r2SCAN+U run on PbMnTeO6 in P312 finished: energy above hull (E_hull) = 0.0 meV atom⁻¹, density ρ = 6.57 g cm⁻³, SOC-corrected formation energy = -1.479 eV per atom [observed: PbMnTeO6 (kuranakhite, orthorhombic): density 6.72 g/cm³]
r2SCAN+U+rVV10 run on Br5FeKSr in C2/c, no. 15 finished: energy above hull (E_hull) = 81 meV atom⁻¹, density ρ = 3.39 g cm⁻³
r2SCAN+rVV10 run on Na3La2AcSe6 in C2/m finished: energy above hull (E_hull) = 2 meV atom⁻¹, energy of cohesion = 4.67 eV per atom, density ρ = 5.05 g cm⁻³, SOC-corrected formation energy = -2.006 eV per atom
r2SCAN+U run on BaFePoO6 in C2 finished: energy above hull (E_hull) = 58 meV atom⁻¹, density ρ = 5.84 g cm⁻³, SOC-corrected formation energy = -1.496 eV per atom
r2SCAN+rVV10 run on C6H6AgBF4N4 in Pc, no. 7 finished: energy above hull (E_hull) = 224 meV atom⁻¹, energy of cohesion = 4.90 eV per atom, density ρ = 2.38 g cm⁻³
r2SCAN+U+rVV10 run on FeO8S2 in C2/m, no. 12 finished: energy above hull (E_hull) = 153 meV atom⁻¹, density ρ = 2.95 g cm⁻³
DFT (r2SCAN) run on AlAs3O9 in Cc, no. 9 finished: energy above hull (E_hull) = 29 meV atom⁻¹, energy of cohesion = 4.53 eV per atom, density ρ = 3.88 g cm⁻³
DFT (r2SCAN) run on Ag2Ba8Sn in P1, no. 1 finished: energy above hull (E_hull) = 64 meV atom⁻¹, energy of cohesion = 2.54 eV per atom, density ρ = 4.57 g cm⁻³, SOC-corrected formation energy = -0.243 eV per atom
r2SCAN+rVV10 run on C5H7Br3N2 in P2_1/c, no. 14 finished: energy above hull (E_hull) = 252 meV atom⁻¹, energy of cohesion = 4.18 eV per atom, density ρ = 2.59 g cm⁻³
r2SCAN+rVV10 run on Cl3PTl in P-1, no. 2 finished: energy above hull (E_hull) = 83 meV atom⁻¹, energy of cohesion = 2.84 eV per atom, density ρ = 3.61 g cm⁻³, SOC-corrected formation energy = -0.836 eV per atom
DFT (r2SCAN) run on Ag2CrO5 in C2/c, no. 15 finished: energy above hull (E_hull) = 82 meV atom⁻¹, energy of cohesion = 3.88 eV per atom, density ρ = 5.14 g cm⁻³
r2SCAN+U run on Cu2Fe5O24P6 in P-1, no. 2 finished: energy above hull (E_hull) = 0.0 meV atom⁻¹, density ρ = 3.96 g cm⁻³